Calculated properties

Compound, Space group, Functional, Calculated minimum direct band gap [eV]
Ga₂MoNiO₆, C2/c, HSE06, 2.09